{"compound": "dipotassium diselenide (K2Se2)", "space_group": "P-62m, hexagonal", "method": "r2SCAN+rVV10", "K 3p orbital occupancy per atom": 6.0, "band center ε_3p − E_VBM of occupied K states [eV]": -13.60, "Se 4p orbital occupancy per atom": 4.8, "band center ε_4p − E_VBM of occupied Se states [eV]": -1.81}
{"compound": "TiV3N4", "space_group": "Cmmm, orthorhombic", "system": "no spin", "method": "r2SCAN", "volumetric mass density [g/cm3]": 6.04, "energy of cohesion [eV atom⁻¹]": 6.08, "DOS at E_F [per eV per atom]": 0.707}
{"compound": "LaIr2Al3", "space_group": "Cmcm, orthorhombic", "method": "r2SCAN", "shear modulus [GPa]": 52, "Young's modulus E [GPa]": 138}
{"compound": "Zr12TaIn3", "space_group": "P4/mmm, tetragonal", "method": "r2SCAN", "real part of the dielectric constant at a wavelength of 633 nm": -4.2, "dielectric loss factor ε″ at 633 nm wavelength": 22}
{"compound": "Cu3NbSe4 (110) (P-43m)/YScO3 (001) (Pnma) interface", "method": "r2SCAN+rVV10", "shortest distance across the interface [Å]": 1.89}
{"compound": "CuCrTeO6", "space_group": "P42nm, tetragonal", "method": "r2SCAN", "remark": "In frozen waves, with the same functional and other k-points, the mode nearest to the one at 33 cm⁻¹ lies at 56, so that frequency is doubtful", "frequency-pressure slope of the highest phonon mode [cm-1/GPa]": 6.1, "γ_i of the highest-frequency mode": 1.67, "lowest Grüneisen parameter among modes from 50 cm-1 upward": -0.5, "bulk modulus B [GPa]": 202}
{"compound": "YNi2In3", "space_group": "Cmcm", "method": "r2SCAN", "average volume per atom [Å3/atom]": 19.1}
{"compound": "Sn (100) on BaO-terminated cubic perovskite-structured BaTiO3 (001)", "method": "r2SCAN+rVV10", "remark": "the interface didn't stay intact", "interlayer distance at the interface [Å]": 2.89}
{"compound": "Ag", "space_group": "I4/mmm", "method": "SevenNet-l3i5 (machine-learned potential)", "remark": "doubtful: the cell is unstable against strain in DFT", "c11 [GPa]": 72.88, "c12 [GPa]": 91.46, "c13 [GPa]": 82.26, "c33 [GPa]": 112.1, "c44 [GPa]": 39.52}
{"compound": "KLiSn2", "space_group": "P-1, triclinic", "method": "r2SCAN+rVV10", "shear modulus [GPa]": 7, "Young's modulus E [GPa]": 18}
{"compound": "Ti2Ga2N", "space_group": "P-6m2, hexagonal", "method": "r2SCAN", "computed bandgap [eV]": 0.00}
{"compound": "BaPaAs2", "space_group": "R-3m, rhombohedral", "method": "r2SCAN+rVV10", "density of states at the Fermi level with spin-orbit coupling [per eV per atom]": 0.85}